rock-salt YAs (Fm-3m) by r2SCAN -> unit cell volume (8 atoms) 197.5 Å³
TiZn2Ge (C2/m) by HSE06 -> unit cell volume (Z = 2) 118.9 Å³
tetragonal Sr2HgP2 (I4/mmm) by r2SCAN0 -> unit cell volume 311.0 Å³, number of atoms in the cell 10, volume per atom 31.10 Å³
tetragonal CoGa2S4 (cobalt thiogallate) (I-4) by r2SCAN -> conventional cell volume (14 atoms) 289.4 Å³
orthorhombic Al (aluminum) (Fmmm) by WC -> cell volume (8 atoms) 146.8 Å³
orthorhombic ordered GaP0.4As0.6 (Imm2) by MACE-MPA-0 (machine-learned potential) -> unit cell volume 449.4 Å³, number of atoms in the cell 20
rhombohedral Al4PS3Cl3 (R-3m) by r2SCAN+rVV10 -> conventional cell volume (hexagonal axes, Z = 6) 1839 Å³
monoclinic AgMgBi (C2/m) by PBEsol -> cell volume V 285.4 Å³, number of formula units Z 4, volume per atom 23.78 Å³
orthorhombic AgMgGaTe3 (C2221) by HSE06 -> unit cell volume (24 atoms) 763.0 Å³, volume per atom 31.79 Å³
TaSi3C4 (P3m1) by GFN1-xTB (tight binding) -> unit-cell volume 95.21 Å³, number of atoms in the cell 8, volume per atom 11.90 Å³
LiCaAs (Pnma) by r2SCAN -> cell volume V (Z = 4) 245.6 Å³
Ca2TiSnO6 (P4/mmm) by PBE -> unit cell volume (10 atoms) 125.9 Å³, volume per atom 12.59 Å³
Al2S3 (Cc) by AM05 -> conventional cell volume 436.9 Å³, number of formula units Z 4, volume per atom 21.84 Å³
tetragonal WMoO6 (P4mm) by SevenNet-0 (machine-learned potential) -> unit cell volume 116.2 Å³, number of formula units Z 1
rhombohedral RbOsF6 (R-3m) by HSE12 -> unit cell volume (hexagonal axes) 421.3 Å³, number of formula units Z 3
orthorhombic InAs (indium(III) arsenide) (Cmcm) by PET-MAD-S 1.6 (machine-learned potential) (remark: doubtful) -> unit cell volume 570.5 Å³, number of formula units Z 12
cubic ordered Zr0.5Ti0.5Co (Fm-3m) by r2SCAN -> volume of the unit cell 239.8 Å³, number of atoms in the cell 16
tetragonal KIn2I3 (I4/mmm) by r2SCAN+rVV10 -> unit cell volume 498.6 Å³, number of formula units Z 2
orthorhombic Ge2Sn (Imm2) by PET-MAD-S 1.6 (machine-learned potential) -> cell volume V 323.4 Å³, number of formula units Z 4
tetragonal MgHfBi (P4/nmm) by PBEsol -> unit cell volume (6 atoms) 140.6 Å³
cubic Be4Te3O (P-43m) by r2SCAN -> unit-cell volume 142.1 Å³, number of atoms in the cell 8, volume per atom 17.77 Å³
monoclinic BaSr5Au4Zn4As8 (C2/m) by PET-MAD-S 1.6+D3(BJ) (machine-learned potential) -> unit cell volume 1050 Å³, number of formula units Z 2
Ga2Se5 (C2/m) by r2SCAN+rVV10 -> conventional cell volume (14 atoms) 348.2 Å³
cubic AlNbMo2 (Fm-3m) by MACE-MPA-0 (machine-learned potential) -> unit-cell volume (16 atoms) 260.0 Å³